Compound; Space group; System; Theory; Remark; Result
monoclinic N (nitrogen); C2/m; external pressure of 0.5 GPa; HLE16; doubtful; hole effective mass (harmonic mean over directions) 6.858 m0
tetragonal Ba1 F1 Sc1 Se2; P4/mmm; -; r²SCAN with spin–orbit coupling; -; "σ/τ (undoped, 600 K) 1.5e-05 ×10¹⁸ per Ω m s; σ/τ (undoped, 900 K) 0.0019 ×10¹⁸ per Ω m s"
hexagonal As2 Au1 Ba2 Pt1; P-6m2; -; r²SCAN+rVV10; -; DOS at E_F with SOC 0.25 per eV per atom
tetragonal LaNbO4 (lanthanum niobate); I41/amd; -; r²SCAN; -; "average QTAIM atomic volume of La 18.1 Å3; average QTAIM atomic volume of Nb 11.8 Å3; average QTAIM atomic volume of O 17.3 Å3"